First-principles data

formula, space group, functional, result
Li2YbGdF8, I-4, SevenNet-0 (machine-learned potential), volume of the unit cell (24 atoms) 298.4 Å³
Sc₅Se₅S₂, C2/m, r2SCAN, unit cell volume (Z = 2) 511.9 Å³